Compound  Symmetry  Theory  Remark  Result
TlSe-type InGaTe2  I4/mcm  optB86b-vdW  -  cell volume V 475.5 Å³; number of atoms in the cell 16
MgO  Fm-3m  DFT (LDA)  -  volume of the unit cell 72.19 Å³; number of formula units Z 4; volume per atom 9.024 Å³
Y$_{2}$NiCuC  No. 123  optB86b-vdW  -  cell volume V 87.48 Å³; number of formula units Z 1; volume per atom 17.50 Å³
Li$_{3}$Mn$_{4}$Co$_{5}$Sb$_{4}$  No. 215  DFT (r2SCAN)  -  conventional cell volume (Z = 1) 218.4 Å³; volume per atom 13.65 Å³
Cd$_{2}$Zn$_{3}$S$_{2}$Se$_{3}$  No. 8  N12  -  cell volume V 467.7 Å³; number of formula units Z 2
K$_{2}$Mo$_{3}$O$_{10}$  No. 15  RPBE  it relaxed far from the starting structure  unit cell volume 1174 Å³; number of formula units Z 4; volume per atom 19.56 Å³
La2ZnSiO6  P4/mmm  SevenNet-l3i5 (machine-learned potential)  -  unit cell volume 115.3 Å³; number of formula units Z 1; volume per atom 11.53 Å³
TaAs  No. 194  DFT-PBEsol  -  cell volume V 68.59 Å³; number of formula units Z 2